DFT results

r2SCAN run on PdAu3Al in C2/m finished: elastic constant (C46) = -6.0 GPa